GGA-PBEsol run on Ti6Nb4CoPd in I4/mmm finished: volume of the unit cell = 379.8 Å³, number of formula units Z = 2
PET-OMat-S (machine-learned potential) run on ordered AlAs0.5Sb0.5 in Cm finished: volume of the unit cell (8 atoms) = 169.3 Å³
r²SCAN run on SnCd2SSe2 in P3m1 finished: volume of the unit cell = 140.7 Å³, number of atoms in the cell = 6
BEEF-vdW run on AgMgSn in I4mm finished: volume of the unit cell = 134.3 Å³, number of formula units Z = 2, volume per atom = 22.38 Å³
r²SCAN run on YNiCuZn in R3m finished: volume of the unit cell (hexagonal axes, Z = 3) = 202.3 Å³
GGA-PBE run on Ba2LiOsO6 in Fm-3m finished: volume of the unit cell = 551.3 Å³, number of atoms in the cell = 40, volume per atom = 13.78 Å³
r²SCAN run on YPdGa in Pnma finished: volume of the unit cell (12 atoms) = 235.2 Å³
PET-OMat-S (machine-learned potential) run on Hf3Pt in Pm-3n finished: volume of the unit cell = 157.8 Å³, number of formula units Z = 2, volume per atom = 19.73 Å³
GGA-PBE run on SrZrO3 in Imma finished: volume of the unit cell = 287.4 Å³, number of atoms in the cell = 20
r²SCAN run on ordered CdSe0.75S0.25 in P-43m finished: volume of the unit cell = 224.6 Å³, number of atoms in the cell = 8
LDA run on SiSn in P63mc finished: volume of the unit cell = 106.8 Å³, number of formula units Z = 2, volume per atom = 26.71 Å³
rev-vdW-DF2 run on Pb2AlTaO6 in P4/mmm finished: volume of the unit cell (10 atoms) = 123.6 Å³
MACE-MPA-0 (machine-learned potential) run on Ba3SrGe2O8 in Amm2 finished: volume of the unit cell = 419.9 Å³, number of formula units Z = 2, volume per atom = 15.00 Å³
PET-OMat-S (machine-learned potential) run on Ga4As3Bi in Pmm2 finished: volume of the unit cell = 208.4 Å³, number of formula units Z = 1
r²SCAN run on TaVNi in Imma finished: volume of the unit cell (Z = 4) = 165.5 Å³
r2SCAN+D4 run on Pr7O8Te2 in I4mm finished: volume of the unit cell (34 atoms) = 746.6 Å³
r²SCAN run on ZrNbAlGa3 in R3m finished: volume of the unit cell (hexagonal axes, 18 atoms) = 291.5 Å³
SevenNet-l3i5 (machine-learned potential) run on In8Si3GeO4 in C2 finished: volume of the unit cell = 731.0 Å³, number of formula units Z = 2
r2SCAN+D3(BJ) run on HfTi2S3Se3 in Cm finished: volume of the unit cell (Z = 2) = 387.6 Å³
r2SCAN+rVV10 run on SrH2Br4 in I-42d finished: volume of the unit cell (28 atoms) = 706.7 Å³
GGA-PBEsol run on Hf3SnC in Cmcm finished: volume of the unit cell = 356.0 Å³, number of atoms in the cell = 20, volume per atom = 17.80 Å³
r²SCAN run on KTl7U2O10 in Pm finished: volume of the unit cell (20 atoms) = 393.4 Å³
vdW-DF-cx run on FePtAl in P63/mmc finished: volume of the unit cell (6 atoms) = 82.90 Å³, volume per atom = 13.82 Å³
GGA-PBE run on Be2GaN2Cl in P-6m2 finished: volume of the unit cell = 60.80 Å³, number of atoms in the cell = 6